Simulation summary

At the r²SCAN level, orthorhombic NbCo₄B₂ (Cmmm) shows an E_above_hull of 91 meV/atom, a cohesive energy per atom of 5.65 eV atom⁻¹, an electronic density of states at the Fermi level N(EF) of 0.49 per eV per atom, an unrenormalised electronic heat capacity coefficient of 8.12 mJ/(mol K²) and a calculated density of 8.36 g/cm^3.

At the r²SCAN level, hexagonal Ti₂Mn₃Al (P6₃/mmc) shows a cohesive energy per atom of 3.98 eV atom⁻¹, an electronic density of states at the Fermi level N(EF) of 0.78 per eV per atom, an unrenormalised electronic heat capacity coefficient of 10.98 mJ/(mol K²) and a calculated density of 5.44 g/cm^3.

According to r²SCAN, orthorhombic ScFeCo (Imma) has an E_above_hull of 0.0 meV/atom, a cohesive energy per atom of 4.75 eV atom⁻¹, an electronic density of states at the Fermi level N(EF) of 0.50 per eV per atom, an unrenormalised electronic heat capacity coefficient of 3.54 mJ/(mol K²) and a calculated density of 6.21 g/cm^3.

According to r²SCAN, cubic Y₄RhAl (F4̄3m) has a constant-volume heat capacity at 50 K of 57.6 J/(mol K), a constant-volume heat capacity at 100 K of 111.0 J/(mol K), a constant-volume heat capacity at 200 K of 138.0 J/(mol K), a constant-volume heat capacity at 298 K of 144.0 J/(mol K), a constant-volume heat capacity at 600 K of 148.2 J/(mol K) and a constant-volume heat capacity at 1000 K of 149.4 J/(mol K).

According to r²SCAN+rVV10, monoclinic MgSb₂Se₄ (C2/m) has a phonon contribution to the entropy (T = 50 K) of 44.8 J/(mol K), a phonon contribution to the entropy (T = 100 K) of 113.4 J/(mol K), a phonon contribution to the entropy (T = 200 K) of 214.2 J/(mol K), a phonon contribution to the entropy (T = 298 K) of 280.0 J/(mol K), a phonon contribution to the entropy (T = 600 K) of 399.0 J/(mol K) and a phonon contribution to the entropy (T = 1000 K) of 487.9 J/(mol K).

According to r²SCAN, orthorhombic Sr₂Rh₅As₄ (Fmmm) has an E_above_hull of 71 meV/atom, a cohesive energy per atom of 4.60 eV atom⁻¹, an electronic density of states at the Fermi level N(EF) of 0.48 per eV per atom, an unrenormalised electronic heat capacity coefficient of 12.3 mJ/(mol K²) and a calculated density of 7.81 g/cm^3.

According to PBEsol+DMFT, trigonal Fe₃Al₂Si (P3̄m1) has a linear specific heat coefficient γ of 21.492 mJ/(mol K²).

At the r²SCAN level, RbBeF3 (P212121) shows a constant-volume heat capacity at 50 K of 33.5 J/(mol K), a constant-volume heat capacity at 100 K of 56.5 J/(mol K), a constant-volume heat capacity at 200 K of 82.5 J/(mol K), a constant-volume heat capacity at 298 K of 96.5 J/(mol K), a constant-volume heat capacity at 600 K of 115.0 J/(mol K) and a constant-volume heat capacity at 1000 K of 121.0 J/(mol K).

At the r²SCAN level, BaMgSi (Pnma) shows a phonon contribution to the entropy (T = 50 K) of 13.8 J/(mol K), a phonon contribution to the entropy (T = 100 K) of 38.4 J/(mol K), a phonon contribution to the entropy (T = 200 K) of 78.9 J/(mol K), a phonon contribution to the entropy (T = 298 K) of 106.5 J/(mol K), a phonon contribution to the entropy (T = 600 K) of 157.2 J/(mol K) and a phonon contribution to the entropy (T = 1000 K) of 195.0 J/(mol K).

According to r²SCAN, hexagonal Ti₂PdPtAl₂ (P6̄m2) has an E_above_hull of 5 meV/atom, a cohesive energy per atom of 5.23 eV atom⁻¹, an electronic density of states at the Fermi level N(EF) of 0.46 per eV per atom, an unrenormalised electronic heat capacity coefficient of 6.54 mJ/(mol K²), a calculated density of 8.15 g/cm^3 and a ΔHf (incl. SOC) of -0.841 eV atom⁻¹.

At the r²SCAN level, TaNiGa (F-43m) shows a phonon contribution to the entropy (T = 50 K) of 5.4 J/(mol K), a phonon contribution to the entropy (T = 100 K) of 24.0 J/(mol K), a phonon contribution to the entropy (T = 200 K) of 60.9 J/(mol K), a phonon contribution to the entropy (T = 298 K) of 87.3 J/(mol K), a phonon contribution to the entropy (T = 600 K) of 137.4 J/(mol K) and a phonon contribution to the entropy (T = 1000 K) of 175.2 J/(mol K).

According to PBEsol+DMFT, tetragonal Ta₂NbAl₅ (I4/mmm) has a linear specific heat coefficient γ of 5.824 mJ/(mol K²).

According to r²SCAN, tetragonal La₂ScIn (I4/mmm) has an E_above_hull of 79 meV/atom, a cohesive energy per atom of 3.88 eV atom⁻¹, an electronic density of states at the Fermi level N(EF) of 0.98 per eV per atom, an unrenormalised electronic heat capacity coefficient of 9.20 mJ/(mol K²) and a calculated density of 6.15 g/cm^3.

At the r²SCAN level, rhombohedral ZrAl₈C₇ (R3̄m) shows a volume V at T = 300 K of 11.79 Å3/atom, a theoretical density at a temperature of 300 K of 3.44 g/cm^3, a bulk modulus without zero-point or thermal effects of 179 GPa, a K(T = 0 K) of 174 GPa, a K(T = 300 K) of 173 GPa and a constant-pressure heat capacity at 300 K of 274 J/(mol K).

According to PBEsol+DMFT, BaVCoP2 (I-4m2) (at 1.5 GPa) has a linear specific heat coefficient γ of 23.400 mJ/(mol K²).

According to r²SCAN+rVV10, W3MoTe6Se2 (P-6m2) has a phonon contribution to the entropy (T = 50 K) of 48 J/(mol K), a phonon contribution to the entropy (T = 100 K) of 149 J/(mol K), a phonon contribution to the entropy (T = 200 K) of 312 J/(mol K), a phonon contribution to the entropy (T = 298 K) of 422 J/(mol K), a phonon contribution to the entropy (T = 600 K) of 625 J/(mol K) and a phonon contribution to the entropy (T = 1000 K) of 776 J/(mol K).

According to GGA-PBEsol, cubic CaMg₃ (Fm3̄m) has a lowest optical phonon frequency at Γ (imaginary shown as negative) of 166.1 cm⁻¹, a mean coefficient of linear thermal expansion at T = 300 K of 24.98 10⁻⁶/K, an average Grüneisen parameter at 300 K of 1.515, a Cp at 300 K of 99.40 J/(mol K) and an entropy (298.15 K) of 138.12 J/(mol K).

At the PBEsol+DMFT level, tetragonal Ti₂W (I4/mmm) (-3% biaxial strain in the (001) plane) shows a linear specific heat coefficient γ of 13.422 mJ/(mol K²).

According to r²SCAN+U, tetragonal Sr₂MnTiO₆ (P4/mmm) has a phonon contribution to the entropy (T = 50 K) of 10 J/(mol K), a phonon contribution to the entropy (T = 100 K) of 47 J/(mol K), a phonon contribution to the entropy (T = 200 K) of 131 J/(mol K), a phonon contribution to the entropy (T = 298 K) of 203 J/(mol K), a phonon contribution to the entropy (T = 600 K) of 356 J/(mol K) and a phonon contribution to the entropy (T = 1000 K) of 478 J/(mol K).

At the r²SCAN level, La5PtCu2 (I4/mcm) shows an E_above_hull of 59 meV/atom, a cohesive energy per atom of 4.52 eV atom⁻¹, an electronic density of states at the Fermi level N(EF) of 0.79 per eV per atom, an unrenormalised electronic heat capacity coefficient of 14.96 mJ/(mol K²), a calculated density of 7.67 g/cm^3 and a ΔHf (incl. SOC) of -0.372 eV atom⁻¹.

At the r²SCAN level, Pd4AgAl5 (P4/mmm) shows an E_above_hull of 51 meV/atom, a cohesive energy per atom of 4.44 eV atom⁻¹, an electronic density of states at the Fermi level N(EF) of 0.26 per eV per atom, an unrenormalised electronic heat capacity coefficient of 6.2 mJ/(mol K²) and a calculated density of 7.62 g/cm^3.

According to PBEsol+DMFT, tetragonal TiC (I4/mmm) has a linear specific heat coefficient γ of 0.680 mJ/(mol K²). In experiments on TiC (B1 (NaCl type), Fm-3m), the Sommerfeld coefficient is 0.51 mJ/(mol K²).

At the r²SCAN level, orthorhombic ThHf₂N₄ (Cmcm) shows an E_above_hull of 0.0 meV/atom, a cohesive energy per atom of 7.30 eV atom⁻¹, an electronic density of states at the Fermi level N(EF) of 0.016 per eV per atom, an unrenormalised electronic heat capacity coefficient of 0.28 mJ/(mol K²), a calculated density of 11.52 g/cm^3 and a ΔHf (incl. SOC) of -1.900 eV atom⁻¹.

At the r²SCAN level, YCo2Rh2B4 (P42mc) shows an E_above_hull of 81 meV/atom, a cohesive energy per atom of 5.96 eV atom⁻¹, an electronic density of states at the Fermi level N(EF) of 0.29 per eV per atom, an unrenormalised electronic heat capacity coefficient of 6.21 mJ/(mol K²) and a calculated density of 7.83 g/cm^3.